First-principles data

Within DFT (r2SCAN), monoclinic lanthanum tantalum oxide (LaTa₂O₆) (#12) is found to have a daylight transmission at 10 nm thickness of 87 %, a hyperbolic spectral bandwidth Δ(ħω) of 1.56 eV and an avg. Im ε_inter for λ from 800 to 2500 nm of 0.86.

orthorhombic scandium zirconium nitride (ScZr₂N₃) (#71) was studied in DFT (r2SCAN), where its daylight transmission at 10 nm thickness equals 81 %, its hyperbolic spectral bandwidth Δ(ħω) equals 0.00 eV and its avg. Im ε_inter for λ from 800 to 2500 nm equals 11.

CsMo3S3 (P63/m) was studied in DFT (r2SCAN), where its daylight transmission at 10 nm thickness equals 51 %, its hyperbolic spectral bandwidth Δ(ħω) equals 0.48 eV and its avg. Im ε_inter for λ from 800 to 2500 nm equals 0.10.

hexagonal calcium disilicide (#186) was studied in DFT (r2SCAN), where its daylight transmission at 10 nm thickness equals 33 %, its hyperbolic spectral bandwidth Δ(ħω) equals 0.00 eV and its avg. Im ε_inter for λ from 800 to 2500 nm equals 1.8.